Simulation summary

potassium sodium barium fluoride KNaBa2F6 in Fm-3m by r²SCAN → conventional cell volume 683.6 Å³, number of formula units Z 4
strontium nickel aluminum silicide SrNiAlSi2 in R-3m by r²SCAN → unit-cell volume (hexagonal axes) 562.2 Å³, number of formula units Z 6, volume per atom 18.74 Å³
W2TiCN2 in P-6m2 by r²SCAN → conventional cell volume 60.36 Å³, number of atoms in the cell 6
gadolinium nickel aluminum phosphide Gd2Ni7AlP3 in I-4m2 by PBE+U → unit cell volume (26 atoms) 364.8 Å³
Ga4PAs2Sb in Amm2 by GFN1-xTB (tight binding) → cell volume 397.0 Å³, number of atoms in the cell 16
L10 FePt in P4/mmm by GGA-PBE → unit cell volume 28.04 Å³, number of formula units Z 1
Nb2NAsO in P2/m by MACE-MPA-0 (machine-learned potential) (remark: doubtful: it relaxed to a cell whose proportions differ from the given one's by over 8%) → conventional cell volume 95.36 Å³, number of atoms in the cell 5
HfSiC2 in P6_3mc by MACE-MPA-0 (machine-learned potential) (remark: doubtful: it relaxed to a cell whose proportions differ from the given one's by over 8%) → volume of the conventional unit cell 104.4 Å³, number of atoms in the cell 8